We ran DFT-PBEsol on A15 SnV3 in Pm-3n and found that its conventional cell volume is 117.7 Å³ and its number of atoms in the cell is 8.
When HfN2SiZr4 in P-6m2 is calculated with r2SCAN+SOC, the cell volume V is 133.2 Å³ and the number of formula units Z is 1.
When Co3Pd5 in P4/mmm is calculated with DFT (r2SCAN), the unit cell volume (8 atoms) is 108.9 Å³ and the volume per atom is 13.61 Å³.
We ran SevenNet-l3i5 (machine-learned potential) on Co6HgSn in R-3m and found that its unit cell volume (hexagonal axes) is 314.3 Å³ and its number of atoms in the cell is 24.
When Ag2Be15Ca2 in R-3m is calculated with DFT (r2SCAN), the unit-cell volume (hexagonal axes, Z = 3) is 654.9 Å³.
When TaNbN2 in P-3m1 is calculated with PET-OMat-S (machine-learned potential), the volume of the conventional unit cell is 44.10 Å³ and the number of formula units Z is 1.
When Se2Ti in P4_2/mnm is calculated with CHGNet 0.3.0 (machine-learned potential), the volume of the conventional unit cell (Z = 2) is 138.8 Å³.
When CsCl-type RuTi is calculated with PET-OMat-S (machine-learned potential), the unit-cell volume (Z = 1) is 29.24 Å³ and the volume per atom is 14.62 Å³.
We ran rVV10 on TaV2WTe8 in Imm2 and found that its unit-cell volume (24 atoms) is 645.4 Å³.
When Rh5CdZnIn37 in P4 is calculated with DFT (r2SCAN), the conventional cell volume is 1070 Å³ and the number of formula units Z is 1.
We ran SevenNet-l3i5 (machine-learned potential) on ordered CdS0.75Se0.25 in C2/m and found that its cell volume V is 345.7 Å³, its number of atoms in the cell is 16 and its volume per atom is 21.60 Å³.
When CuGeP3Si in Cc is calculated with r2SCAN+rVV10, the conventional cell volume is 439.4 Å³ and the number of atoms in the cell is 24.